DFT results

formula & space group & case & functional & volume in LDA [Å³ per atom] & formation energy in LDA [eV per atom] \\
\hline
Ta3Al2 & Cmmm & compare: mixture & LDA & 16.28 & -0.223 \\